tetragonal BaNdV2O5 (P4/mmm) (at the lattice parameters of BaNdMn2O5) was studied in PBEsol+DMFT, where its electronic specific-heat coefficient γ equals 58.932 mJ/(mol K²). tetragonal Ba2IrRhNb2F2 (P-4m2) was studied in PBEsol+DMFT, where its electronic specific-heat coefficient γ equals 31.904 mJ/(mol K²). Within PBEsol+DMFT, trigonal Rh2In3 (P-3m1) (under uniaxial strain of -1.6% in the [0001] direction) is found to have an electronic specific-heat coefficient γ of 8.020 mJ/(mol K²). Within PBEsol+DMFT, monoclinic CoPdAu2Sn4 (C2/m) is found to have an electronic specific-heat coefficient γ of 12.192 mJ/(mol K²). TaRhCoZn (F-43m) (+3.6% biaxial strain in the (110) plane) was studied in PBEsol+DMFT, where its electronic specific-heat coefficient γ equals 10.840 mJ/(mol K²). the rhombohedral BaPdNiGa (11-20) surface (R3m) (4.3 Å thick layer) was studied in PBEsol+DMFT, where its electronic specific-heat coefficient γ equals 13.408 mJ/(mol K²). Within PBEsol+DMFT, Pd5In (R32) is found to have an electronic specific-heat coefficient γ of 6.714 mJ/(mol K²). Within PBEsol+DMFT, MoReSe4 (Pmmn) is found to have an electronic specific-heat coefficient γ of 7.170 mJ/(mol K²). tetragonal Ti2GeSi3 (P4/nmm) was studied in PBEsol+DMFT, where its electronic specific-heat coefficient γ equals 12.306 mJ/(mol K²). Within PBEsol+DMFT, hexagonal NbCo3B2 (P6/mmm) is found to have an electronic specific-heat coefficient γ of 8.964 mJ/(mol K²). Within PBEsol+DMFT, cubic PdSiTe (F-43m) (at the lattice parameters of PdGeTe) is found to have an electronic specific-heat coefficient γ of 0.723 mJ/(mol K²). Within PBEsol+DMFT, monoclinic Ti2AgAu (P2/m) (superlattice with 2/2 periodicity) is found to have an electronic specific-heat coefficient γ of 27.656 mJ/(mol K²). Fe2CoNiGe8 (Immm) was studied in PBEsol+DMFT, where its electronic specific-heat coefficient γ equals 28.06 mJ/(mol K²). Within PBEsol+DMFT, orthorhombic Hf2Ti2CN (Cmmm) is found to have an electronic specific-heat coefficient γ of 8.538 mJ/(mol K²). Within PBEsol+DMFT, rhombohedral PdZnO2 (R-3m) is found to have an electronic specific-heat coefficient γ of 6.500 mJ/(mol K²). Within PBEsol+DMFT, VFeNiPt (P4/mmm) (1 + 1 superlattice) is found to have an electronic specific-heat coefficient γ of 13.548 mJ/(mol K²). Within PBEsol+DMFT, tetragonal BaVCoP2 (I-4m2) is found to have an electronic specific-heat coefficient γ of 21.635 mJ/(mol K²). Within PBEsol+DMFT, tetragonal Ru4Ni5 (I4/mmm) is found to have an electronic specific-heat coefficient γ of 45.045 mJ/(mol K²). Within PBEsol+DMFT, rhombohedral Zn2SbTi3O8 (R-3m) (at the lattice parameters of Zn2SbNi3O8) is found to have an electronic specific-heat coefficient γ of 25.69 mJ/(mol K²). Within PBEsol+DMFT, monoclinic MoNi (P2_1/m) is found to have an electronic specific-heat coefficient γ of 5.174 mJ/(mol K²). Within PBEsol+DMFT, cubic Rh3Co (Pm-3m) (under uniaxial strain of -0.75% in the [110] direction) is found to have an electronic specific-heat coefficient γ of 25.204 mJ/(mol K²). trigonal Ti3Cu4Al2 (P-3m1) was studied in PBEsol+DMFT, where its electronic specific-heat coefficient γ equals 34.416 mJ/(mol K²). hexagonal Fe6GaSn (P-6m2) (at the lattice parameters of Fe6GaGe) was studied in PBEsol+DMFT, where its electronic specific-heat coefficient γ equals 214.72 mJ/(mol K²). trigonal SrRu2O6 (P-31m) (+1.6% (10-10) biaxial strain) was studied in PBEsol+DMFT, where its electronic specific-heat coefficient γ equals 10.143 mJ/(mol K²).